Ag2GeS3 (space group Cmc21) by optB88-vdW → unit cell volume 547.4 Å³, number of formula units Z 4
InGaPAs (space group Cm) by PET-MAD-S 1.6 (machine-learned potential) → cell volume V 385.5 Å³, number of formula units Z 4, volume per atom 24.09 Å³